DFT results

Sc2MnB6 (Pbam) | r2SCAN | total spin moment 0.00 μB/formula unit
infinite-layer CoCaO2 (P4/mmm) | HSE06 (remark: another spin order may be lower) | total spin moment 2.68 μB/formula unit
ZnCr2O4 (I41/amd) | TASK | total spin moment 0.00 μB/formula unit
orthorhombic Ti2CdO5 (Cmcm) | r2SCAN | total spin moment 0.00 μB/formula unit
tetragonal PtCo6Rh (P4/mmm) | PBEsol | total spin moment 10.87 μB/formula unit
orthorhombic NiPtCoMn (Pmm2) | PBEsol (remark: another spin order may be lower) | total spin moment 5.97 μB/formula unit
monoclinic Sc3LaTe6 (P21/m) | HSE06 | total spin moment 0.00 μB/formula unit
half-Heusler BiPtEr | HSE12 (remark: another spin order may be lower) | total spin moment 3.01 μB/formula unit
triclinic SnZrNiO6 (P-1) | r²SCAN+U+rVV10 | total spin moment 0.00 μB/formula unit
AuRh2S4 (P-3m1) | r²SCAN+rVV10 | total spin moment 0.00 μB/formula unit
tetragonal OsMn4V5 (P4/mmm) | r2SCAN | total spin moment 0.61 μB/formula unit
orthorhombic WTl2Se4 (Pnma) | r²SCAN+rVV10 | total spin moment 0.00 μB/formula unit
rhombohedral ZrBaCl6 (R-3) | r²SCAN+rVV10 | total spin moment 0.00 μB/formula unit
orthorhombic CoFeGeO4 (Pnma) | PBE+U | total spin moment 0.00 μB/formula unit
orthorhombic Sn3Hg3La2 (Pmmm) | r2SCAN | total spin moment 0.00 μB/formula unit
rhombohedral V3Na2SeO8 (R-3m) | r2SCAN (remark: another spin order may be lower) | total spin moment 5.00 μB/formula unit